crystal	symmetry	theory	result	experiment
C<sub>18</sub>H<sub>14</sub>Cl<sub>2</sub>CoN<sub>4</sub>	Pc	r2SCAN+rVV10	energy above the hull (EAH) 254 meV atom⁻¹; cohesive energy 5.12 eV/atom; ρ 1.57 g/cm3	-
GaSr<sub>2</sub>KO<sub>4</sub>	Cmcm	r2SCAN	energy above the hull (EAH) 63 meV atom⁻¹; cohesive energy 4.78 eV/atom; ρ 4.27 g/cm3	-
SnBi<sub>4</sub>Se<sub>7</sub>	P-3m1	r2SCAN+rVV10	energy above the hull (EAH) 6 meV atom⁻¹; cohesive energy 3.15 eV/atom; ρ 7.27 g/cm3; DFT+SOC formation energy -0.354 eV/atom	SnBi4Se7 (trigonal): density 7.324 g/cm³ (calculated from X-ray cell)
Cu<sub>5</sub>SnO<sub>10</sub>B<sub>2</sub>	P2<sub>1</sub>/c	r2SCAN+U	energy above the hull (EAH) 22 meV atom⁻¹; ρ 5.55 g/cm3; DFT+SOC formation energy -1.514 eV/atom	-
Cd2Si(P2O7)2	C2/c	r2SCAN	energy above the hull (EAH) 4 meV atom⁻¹; cohesive energy 5.17 eV/atom; ρ 3.65 g/cm3	-
Zn<sub>2</sub>AgSrF<sub>8</sub>	I-4	r2SCAN	energy above the hull (EAH) 92 meV atom⁻¹; cohesive energy 3.82 eV/atom; ρ 4.95 g/cm3	-
RbSiHSe<sub>3</sub>	C2/m	r2SCAN+rVV10	energy above the hull (EAH) 20 meV atom⁻¹; cohesive energy 3.39 eV/atom; ρ 3.86 g/cm3	-
MoKFr<sub>2</sub>Cl<sub>6</sub>	Fm-3m	r2SCAN+U+rVV10	energy above the hull (EAH) 0.0 meV atom⁻¹; ρ 4.19 g/cm3; DFT+SOC formation energy -1.946 eV/atom	-
Li2SrSiSe4	I-42m	r2SCAN	energy above the hull (EAH) 0.0 meV atom⁻¹; cohesive energy 3.86 eV/atom; ρ 3.90 g/cm3	-
Cr<sub>2</sub>CuBa<sub>2</sub>F<sub>14</sub>	C2/c	r2SCAN+U	energy above the hull (EAH) 46 meV atom⁻¹; ρ 4.34 g/cm3	-
MgFeAlO4	P4122	r2SCAN+U	energy above the hull (EAH) 48 meV atom⁻¹; ρ 4.08 g/cm3	-
TlSbO3	P6322	r2SCAN+rVV10	energy above the hull (EAH) 0.0 meV atom⁻¹; cohesive energy 4.17 eV/atom; ρ 7.22 g/cm3; DFT+SOC formation energy -1.389 eV/atom	-